First-principles data

DFT-r2SCAN gives Y2MgCu (Cmcm) an optical absorption per unit volume of a small spherical particle in water between 400 and 700 nm of 20 μm²/μm³ and an optical absorption per unit volume of a small spherical particle in water between 700 and 1350 nm of 7.0 μm²/μm³.

DFT-r2SCAN predicts that orthorhombic ZnSiN2 (Pna21) has a square root of the per-axis mean-square displacement (MSD) of Zn at 298 K of 0.066 Å, a square root of the per-axis mean-square displacement (MSD) of Si at 298 K of 0.051 Å and a square root of the per-axis mean-square displacement (MSD) of N at 298 K of 0.059 Å.

DFT-r2SCAN gives NaCuOsO5 (C2/c, monoclinic) a distance between the nearest osmium and oxygen atoms of 1.83 Å, a distance between the nearest copper and oxygen atoms of 1.87 Å and a distance between the nearest sodium and oxygen atoms of 2.36 Å.

DFT-HSE06 predicts that AuSnBi (F-43m, cubic) has a formation energy per atom of -0.01 eV/atom.

DFT-HSE06 gives rynersonite (CaTa2O6) a theoretical VBM–CBM gap of 5.15 eV. In the lab, CaTa2O6 (phase not stated) shows a band gap of 4.0 eV.

DFT-r2SCAN predicts that the LaCo3Ga2(10-10) surface (P6/mmm, hexagonal) (terminated by 2 Co, with 2 Ga beneath) has an E_vac − E_F of 4.12 eV.

DFT-HSE06 predicts that TmScS3 (R3c, rhombohedral) (remark: 4f levels left out) has a theoretical VBM–CBM gap of 2.98 eV.

r2SCAN+U gives Cr2MoSiO6 (P1, triclinic) (for T = 600 K) a κ_L along a in a single 100 nm grain of 3.8 W m-1 K-1, a κ_L along b in a single 100 nm grain of 4.0 W m-1 K-1 and a c-axis κ_ph within one 100 nm crystallite of 4.3 W m-1 K-1.

DFT-r2SCAN predicts that Y4Ir7Sn6 (Im-3m, cubic) has an intensity reflection coefficient at 450 nm of 50 %, an intensity reflection coefficient at 550 nm of 54 %, an intensity reflection coefficient at 633 nm of 53 % and an intensity reflection coefficient at 650 nm of 52 %.

DFT-HSE06 predicts that CuGe2As3 (Cc, monoclinic) has a theoretical min. direct gap of 0.11 eV and a theoretical band gap including spin-orbit coupling of 0.00 eV.

DFT-r2SCAN gives BaPdCuAl5 (Imm2, orthorhombic) an interband imaginary permittivity ε″ at 0.5 eV of 34, an interband imaginary permittivity ε″ at 0.75 eV of 34, an interband imaginary permittivity ε″ at 1 eV of 23, an interband imaginary permittivity ε″ at 1.25 eV of 28, an interband imaginary permittivity ε″ at 1.5 eV of 22 and an interband imaginary permittivity ε″ at 2 eV of 26.

r2SCAN with HSE06 band edges predicts that a missing oxygen atom in Ga4SiO8 (C2/m, monoclinic) (site multiplicity 4, Wyckoff letter i, coordinates 0.35, 0, 0.54) (remark: further charges may be stable) has a (+2/0) defect level above the top of the valence band of 2.78 eV and a (+2/0) defect level below the bottom of the conduction band of 1.81 eV.

r2SCAN+rVV10 with HSE06 band edges gives selenium-site bromine in In6Se7 (P21/m, monoclinic) (Wyckoff position 2e (0.83, 0.25, 0.97), at the chemical potential limit most favorable to the defect) (remark: further charges may be stable) an E_form at the VBM (q = +1) of 0.06 eV and an E_form at the VBM (q = 0) of 0.36 eV.

DFT (LDA) gives SrCd2O3 (Cmmm, orthorhombic) a density of electronic states g(E) within roughly 0.2 eV on either side of the Fermi level of 0.146 states/eV per atom.

DFT-HSE06 predicts that interstitial N in amorphous MgAl2O4 (remark: this method missed its lab check; a learned potential made the glass) has a SD of vertical charge transition level from E_VBM across defect sites (q: +1 → 0) of 0.77 eV, a SD of vertical charge transition level from E_VBM across defect sites (q: 0 → +1) of 0.24 eV, a SD of vertical charge transition level from E_VBM across defect sites (q: -1 → 0) of 0.44 eV, a SD of vertical charge transition level from E_VBM across defect sites (q: -2 → -1) of 0.29 eV and a SD of vertical charge transition level from E_VBM across defect sites (q: -3 → -2) of 0.43 eV.

DFT-r2SCAN gives Ca2LaInTe4 (I4/mmm, tetragonal) a magnetization M of 0.00 μ_B/atom.

DFT-HSE06 predicts that ν-DyBO3 (P-1) has an electronic part of the relative permittivity (ε_el) of 3.26, a refractive index n of 1.81, a double refraction of 0.113, an electronic zero-frequency reflectivity R(0) of 0.082 and an electronic polarizability of 5.66 Å³ per formula unit.

revM11 gives BaAu2O2 (I41/amd, tetragonal) a theoretical largest gap near E_F of 7.195 eV and a theoretical energy gap between occupied and unoccupied states of 7.195 eV.

LAK predicts that Pb2Ti2O5 (P4/mmm, tetragonal) has a formation energy per atom of -2.36 eV/atom.

DFT-r2SCAN gives Ca2AcNbO6 (Pc, monoclinic) an E_hull of 0.0 meV atom⁻¹, a cohesive energy (E_coh) of 6.47 eV/atom, a D_calc of 5.88 g/cm³ and a SOC-corrected formation energy of -3.354 eV/atom.

DFT-r2SCAN gives neutral interstitial strontium in ordered Ba0.5Sr0.5Mg2 (F-43m, cubic) (supercell size: 24 atoms) a density of electronic states g(E) within roughly 0.4 eV on either side of the Fermi level of 0.725 states/eV per atom.

DFT-r2SCAN gives α-AgGaO2 (R-3m, rhombohedral) a (s11 + s12) at T = 0 K of 3.14 1/TPa, a S13 at 0 K of -0.55 1/TPa and a S33 at 0 K of 2.49 1/TPa.

DFT-r2SCAN predicts that Rb2KGa3F12 (R-3m, rhombohedral) has a formation energy per atom of -3.02 eV/atom.

DFT-r2SCAN gives MgRh14Ir (P4/mmm, tetragonal) a mean atoms-in-molecules (AIM) basin volume for Mg of 4.8 Å³, a mean atoms-in-molecules (AIM) basin volume for Rh of 14.4 Å³ and a mean atoms-in-molecules (AIM) basin volume for Ir of 15.5 Å³.

r2SCAN+rVV10 predicts that amorphous Hf55Lu34Al11 oxide (remark: a learned potential made the glass) has a minimum thermal conductivity κ_min at room temperature from the Cahill model of 0.87 W m-1 K-1, a glass-limit thermal conductivity from Cahill's formula for T ≫ Θ_D of 0.96 W m-1 K-1, a longitudinal sound velocity of 4.67 km/s and a shear sound velocity of 2.44 km/s.

r2SCAN+rVV10 gives Cs2(OH)Br (P21/m, monoclinic) a b-axis hole effective mass of 3.1 m_0 and an effective hole mass along the crystallographic c axis of 9.1 m_0.

DFT-HSE06 gives Ruddlesden–Popper Sr3Ti2O7 (I4/mmm) (temperature: 300) a HSE06 κ_ph(300 K) along the crystallographic c axis from the Peierls–Boltzmann equation of 2.62 W m-1 K-1.

DFT-r2SCAN predicts that ordered ZnGe0.5Si0.5Sb2 (I-4, tetragonal) has a CBM effective mass of 0.14 m_0.

DFT-r2SCAN gives Y2TiRh4P3 (P-4m2, tetragonal) a B_0 of 171 GPa.

DFT-HSE06 predicts that CoSe (Pmmn, orthorhombic) has a theoretical VBM–CBM gap of 0.68 eV.

r2SCAN+rVV10 with HSE06 band edges predicts that Fm-3m RbBr(110) on Pmc21 ScAlN2(110) [wurtzite (10-10)], coincidence cell 2 has a valence band offset (film relative to the substrate) of -1.77 eV and a conduction band offset (film relative to the substrate) of -0.623 eV.

PET-MAD-S 1.6 (machine-learned potential) predicts that YSi (P21/m, monoclinic) has a volume of 21.7 Å³ per atom.